Computed values

| Compound | Space group | Theory | Result |
|---|---|---|---|
| SrNiSn2 | R-3m | r2SCAN | volume-normalized absorption cross section of a small nanosphere in water (400–700 nm) 17 μm²/μm³; volume-normalized absorption cross section of a small nanosphere in water (700–1350 nm) 8.9 μm²/μm³ |
| Ti4Mo2Si3C3 | C2/c | r2SCAN | real part of the dielectric constant at a wavelength of 633 nm 2.7; optical dielectric constant (imaginary part, 633 nm) 18 |